Computed values

Ag2 Hf1 Ir1 O5 (C2/m) by DFT-r2SCAN => cell volume V 561.2 Å³, number of atoms in the cell 36
Cu2 O1 Ti3 (P4_132) by DFT-r2SCAN => unit cell volume (Z = 4) 301.4 Å³
In3 Lu5 (P6_3/mcm) by RPBE => volume of the unit cell (16 atoms) 452.0 Å³
Hg1 Mg3 S4 (P-43m) by DFT (LDA) => volume of the unit cell 179.9 Å³, number of formula units Z 1
lithium fluoride by DFT-PBE => volume of the conventional unit cell (Z = 4) 66.89 Å³
As1 Ir2 O8 P1 (Imm2) by DFT-PBEsol (remark: doubtful) => cell volume 238.4 Å³, number of atoms in the cell 24
Ag1 Cu1 Nb1 (P6_3/mmc) by vdW-DF => conventional cell volume 98.01 Å³, number of formula units Z 2
ZrNb3Sn2C2 (P3m1) by DFT-r2SCAN => conventional cell volume (Z = 1) 130.9 Å³, volume per atom 16.36 Å³
NbLi (Pm-3m) by SevenNet-0 (machine-learned potential) => unit cell volume 30.32 Å³, number of atoms in the cell 2, volume per atom 15.16 Å³
Cu3 Pd5 (P4/mmm) by DFT-PBEsol => conventional cell volume 107.2 Å³, number of atoms in the cell 8
Li5Ag (P-62m) by DFT-HSE06 => unit cell volume 108.4 Å³, number of atoms in the cell 6, volume per atom 18.07 Å³
Nb4VTl (Amm2) by HISS+SOC => cell volume 212.8 Å³, number of atoms in the cell 12
CaSc2TiO6 (R3) by DFT-r2SCAN => unit cell volume (hexagonal axes) 355.5 Å³, number of atoms in the cell 30
garnet-type La3Sc2Ga3O12 by DFT-r2SCAN => cell volume (Z = 8) 2128 Å³
Al2 O5 Sn2 (P2/c) by r²SCAN+rVV10 => conventional cell volume (Z = 2) 238.0 Å³
ordered WS1.5Se0.5 (P-6m2) by PBE+D3(BJ) => unit-cell volume (12 atoms) 215.9 Å³
Li2 Rh3 (R-3m) by DFT-r2SCAN => conventional cell volume (hexagonal axes, Z = 3) 213.5 Å³
Nb4 S8 Zr1 (P6_3/mmc) by DFT-r2SCAN => unit cell volume 501.5 Å³, number of formula units Z 2
Ba2SiGeO6 (P21) by MACE-MPA-0 (machine-learned potential) => unit cell volume 346.2 Å³, number of atoms in the cell 20, volume per atom 17.31 Å³
Al1 Hf1 Ni1 Pd1 (P6_3mc) by rSCAN => cell volume V 123.7 Å³, number of atoms in the cell 8
FeSe (Cmme) by rev-vdW-DF2 => cell volume V (8 atoms) 146.7 Å³
N2 O1 Ti2 (I4/mmm) by DFT (LDA) => cell volume V (10 atoms) 136.3 Å³
As1 F1 Zn2 (R3m) by DFT-PBEsol => cell volume (hexagonal axes) 194.4 Å³, number of atoms in the cell 12
Lu1 Mn2 Sn2 (I4/mmm) by MACE-MPA-0 (machine-learned potential) (remark: not the ground state) => volume of the unit cell (10 atoms) 203.2 Å³